crystal  symmetry  method  Zr-projected mean phonon frequency [1/cm]  Ge-projected mean phonon frequency [1/cm]
ZrGe2  Cmcm  r2SCAN  174  166